Calculated properties

In2Zn2Mg2La [R-3m, rhombohedral]; r²SCAN; unit cell volume (hexagonal axes, 21 atoms) 491.4 Å³
GaNa2I3 [C2/c, monoclinic]; MACE-MPA-0 (machine-learned potential); unit cell volume (24 atoms) 862.4 Å³
ZrIr7 [Fm-3m]; LAK; unit cell volume (Z = 4) 488.1 Å³
Ir2MoTi3 [Cmmm, orthorhombic]; r²SCAN; unit cell volume (12 atoms) 179.5 Å³